Q: What does r²SCAN with HSE06 band edges give for TiAl3/AlGaN2(10-10) (remark: this method failed its lab check)?
A: The n-type barrier height is 0.99 eV and the p-type barrier height is 3.20 eV.